Calculated properties

| Compound | Space group | Functional | Magnetic moment [μB per formula unit] |
|---|---|---|---|
| GeAsTe4I3 | P3m1 | r2SCAN+D4 | 0.00 |